Computed values

According to DFT (r2SCAN), the Be<sub>9</sub>Cu<sub>2</sub>Pt(100) surface (space group P-4m2, #115) has an E<sub>surf</sub> of 2.23 J/m².
At the DFT (r2SCAN) level, the GaBi<sub>8</sub>Ag<sub>7</sub>Cs<sub>16</sub>Cl<sub>48</sub>(111) surface (space group Fm-3m, #225) shows an E<sub>surf</sub> of 0.19 J/m².
According to DFT (r2SCAN), the (100) surface of YbCu4Cd (space group F-43m) (ending in half a plane of Cd over 2 Cu) has an E<sub>surf</sub> of 1.43 J/m².
At the DFT (r2SCAN) level, the Pd<sub>4</sub>Ni(0001) surface (space group P-3m1, #164) shows an E<sub>surf</sub> of 1.43 J/m².
At the PET-OMat-S (machine-learned potential) level, the (100) surface of MgIrGe (space group P4/nmm) (8.2 Å film) shows an E<sub>surf</sub> of 1.24 J/m².
At the r²SCAN+D3(BJ) level, the AlTi<sub>4</sub>(100) surface (space group Imma, #74) (thickness t = 8.8 Å) shows an E<sub>surf</sub> of 2.47 J/m².
At the r²SCAN+rVV10 level, the CrPrSe<sub>3</sub>(001) surface (space group Pnma, #62) shows an E<sub>surf</sub> of 0.88 J/m².
At the r²SCAN+rVV10 level, the monoclinic WY<sub>2</sub>O<sub>6</sub>(001) surface shows an E<sub>surf</sub> of 1.36 J/m².
At the MS-PBEl level, the GaRb<sub>4</sub>I<sub>5</sub>(110) surface (space group I4, #79) (thickness t = 15.9 Å) (remark: doubtful: it includes the strain energy of another functional's geometry) shows an E<sub>surf</sub> of 0.10 J/m².
At the r²SCAN+rVV10 level, the Al<sub>4</sub>CoRu<sub>3</sub>(100) surface (space group I4/mmm, #139) (thickness t = 4.2 Å) shows an E<sub>surf</sub> of 2.65 J/m².
According to DFT (r2SCAN), the GaCuMn<sub>2</sub>(111) surface (space group P4/mmm, #123) has an E<sub>surf</sub> of 1.37 J/m².
At the r²SCAN+rVV10 level, the InZn<sub>2</sub>AgTe<sub>4</sub>(001) surface (space group I-42m, #121) shows an E<sub>surf</sub> of 0.47 J/m².
According to r²SCAN+U, the BaMnPO<sub>4</sub>F<sub>2</sub>(010) surface (space group P2<sub>1</sub>/c, #14) has an E<sub>surf</sub> of 0.74 J/m².
At the DFT (r2SCAN) level, the RhBaGe<sub>3</sub>(101) surface (space group I4mm, #107) shows an E<sub>surf</sub> of 0.94 J/m².
According to DFT-PBEsol, the GaZn<sub>2</sub>AgO<sub>4</sub>(100) surface (space group I-42m, #121) (thickness t = 9.6 Å) has an E<sub>surf</sub> of 1.21 J/m².
According to r²SCAN+rVV10, the In<sub>3</sub>Sc<sub>3</sub>Te<sub>4</sub>I<sub>4</sub>(10-14) surface (space group R3m, #160) (remark: perhaps lowered by a distortion) has an E<sub>surf</sub> of 0.29 J/m².